DFT results

With r²SCAN+rVV10, we obtain for AgY4Te2Se (space group P2/m) a mean Bader basin volume (Ag) of 35.9 Å³, a mean Bader basin volume (Y) of 16.9 Å³, a mean Bader basin volume (Te) of 40.0 Å³ and a mean Bader basin volume (Se) of 32.6 Å³.
Calculations on HgBaF6 (space group R-3m) with r2SCAN meta-GGA yield a mean Bader basin volume (Ba) of 23.1 Å³, a mean Bader basin volume (Hg) of 14.5 Å³ and a mean Bader basin volume (F) of 14.5 Å³.
With r2SCAN meta-GGA, we obtain for Sr16Cu8O40BC7 (space group P1) a mean Bader basin volume (Sr) of 16.2 Å³, a mean Bader basin volume (Cu) of 10.1 Å³, a mean Bader basin volume (B) of 1.5 Å³, a mean Bader basin volume (C) of 2.7 Å³ and a mean Bader basin volume (O) of 13.5 Å³.
Calculations on C18H20N8O2Pt (space group P-1) with r²SCAN+rVV10 yield a mean Bader basin volume (Pt) of 21.8 Å³, a mean Bader basin volume (C) of 9.3 Å³, a mean Bader basin volume (O) of 15.3 Å³, a mean Bader basin volume (N) of 17.6 Å³ and a mean Bader basin volume (H) of 5.0 Å³.